DFT results

Task: estimate the r2SCAN+rVV10 with HSE06 band edges result for a selenium interstitial in ordered CdTe0.75Se0.25 in P-43m, no. 215.
Answer: no. of unpaired e⁻ (charge +2) 0.00, no. of unpaired e⁻ (charge +1) 1 and no. of unpaired e⁻ (charge 0) 0.00

Task: estimate the optPBE-vdW result for the (110) surface of CuAsTe3 in Cmc21 (12.4 Å film).
Answer: calculated bandgap 0.2 eV

Task: estimate the DFT (r2SCAN) result for SrRhF6 in Fm-3m, no. 225.
Answer: volume per atom 20 Å3/atom

Q: What does DFT (r2SCAN) give for RhPt2Zn in Cmmm?
A: The CIELAB lightness L* is 87, the a* is -1, the CIELAB yellow-blue coordinate b* is 7 and the C* value in CIELAB color space is 7.

Q: What does r2SCAN with spin–orbit coupling give for n-type carriers in Ba2SnSe2S2 in P21/m, no. 11?
A: The S at carrier concentration 1e+18 cm⁻³ and T = 300 K is -409 uV/K, the S at carrier concentration 1e+19 cm⁻³ and T = 300 K is -221 uV/K, the S at carrier concentration 1e+20 cm⁻³ and T = 300 K is -92 uV/K and the S at carrier concentration 1e+21 cm⁻³ and T = 300 K is -43 uV/K.

Q: What does DFT (r2SCAN) give for Au5AlSn2 in C2/m, no. 12?
A: The imaginary part of the dielectric constant due to interband transitions at 3 eV is 8.4 and the imaginary part of the dielectric constant due to interband transitions at 5 eV is 4.4.

Task: estimate the r2SCAN+DMFT at 600 K with a fixed double counting, paramagnetic result for Ta2VFe4Al in P4/mmm, no. 123 (double counting: fixed, bands: r2scan, kelvin: 600).
Answer: energy gap from paramagnetic DMFT 0.0 eV, largest long-lived local moment of the paramagnet along a single axis from dynamical mean-field theory 0.47 μB and maximum DMFT instantaneous local moment √⟨m_z²⟩ 1.88 μB

Q: What does r2SCAN+rVV10 give for Ta2MnCo3(10-10) surface in P63/mmc, no. 194?
A: The surface formation energy is 3.4 J m-2.

Q: What does DFT (r2SCAN) give for NbIr3Ga2 in P4/mmm, no. 123?
A: The position of the reflectivity dip is 440 nm and the minimum reflectance of the dip is 45 %.

Task: estimate the DFT (r2SCAN) result for Ta2AlC MAX phase in P63/mmc (-1% biaxial strain in the (11-20) plane).
Answer: lowest q = 0 optical phonon frequency ν_opt (minus sign if imaginary) 67.79 cm^-1

Q: What does PET-MAD-S 1.6 (machine-learned potential) give for zinc replacing magnesium (next to 1 Al, 4 Cu and 8 Mg) in Mg2CuAl in P4mm, no. 99 (1/16 substitution)?
A: The substitutional energy is 0.0 eV.

Q: What does r2SCAN+rVV10 give for ordered Ba0.5Sr0.5Te in P4/mmm, no. 123?
A: The distance to the convex hull is 24 meV per atom, the atomisation energy per atom is 4.35 eV per atom, the crystal density is 4.95 g cm⁻³ and the formation energy per atom including spin-orbit coupling is -2.045 eV per atom.

Task: estimate the r2SCAN+rVV10 result for MnCrTe2 in P2/c, no. 13.
Answer: net magnetic moment μ 0.0 μB per atom

Task: estimate the HLE17 result for MoReS4 in P-6m2 (at 0.5 GPa).
Answer: net magnetic moment μ 0.1 μB per atom

Task: estimate the hybrid DFT (HSE06) result for C4H11NO6P2 in P-1.
Answer: calculated bandgap 7.6 eV

Q: What does r2SCAN+rVV10 give for tetragonal V5Si3 (110) with a fcc Al (110) overlayer?
A: The interface separation energy is 3.21 J m-2, the closest atomic contact across the interface is 2.45 Å and the ΔΦ (Al relative to V5Si3) is 0.113 eV.